HSE06 + spin-orbit coupling run on Zn2MoO4(TeO3) (space group P21), electrons finished: maximum PF/τ at 300 K = 5.7 ×10¹⁰ W/(m K² s), maximum PF/τ at 600 K = 11 ×10¹⁰ W/(m K² s), maximum PF/τ at 900 K = 12 ×10¹⁰ W/(m K² s)
r2SCAN + spin-orbit coupling run on AgInGeSe4 (space group I-4), electrons finished: maximum PF/τ at 300 K with a Seebeck coefficient of at least 100 μV/K in magnitude = 1.8 ×10¹⁰ W/(m K² s), maximum PF/τ at 600 K with a Seebeck coefficient of at least 100 μV/K in magnitude = 4.8 ×10¹⁰ W/(m K² s), maximum PF/τ at 900 K with a Seebeck coefficient of at least 100 μV/K in magnitude = 12 ×10¹⁰ W/(m K² s)